Calculated properties

crystal	symmetry	theory	result
PbCu16Be7SnSi7Te32	P-42m, no. 111	HSEsol	conventional cell volume (64 atoms) 1617 Å³
Pb2CaSbBr2Cl	P4/mmm, no. 123	OFR2	conventional cell volume 231.0 Å³; number of atoms in the cell 7
Ti3Te	Pm-3n, no. 223	r2SCAN	conventional cell volume (8 atoms) 139.7 Å³; volume per atom 17.46 Å³
ScCl5	P2/m, no. 10	r2SCAN+rVV10	conventional cell volume 164.7 Å³; number of formula units Z 1
HfGe	Cmcm, no. 63	MACE-MPA-0 (machine-learned potential)	conventional cell volume 147.2 Å³; number of formula units Z 4; volume per atom 18.40 Å³
Si2As2Te	Imm2	HSE06	conventional cell volume 251.1 Å³; number of atoms in the cell 10; volume per atom 25.11 Å³
Ti3P2Se3	P-62m, no. 189	PET-OMAD-S (machine-learned potential)	conventional cell volume 139.4 Å³; number of atoms in the cell 8; volume per atom 17.42 Å³
DyAg3Ga2	P6/mmm	r2SCAN	conventional cell volume 117.9 Å³; number of formula units Z 1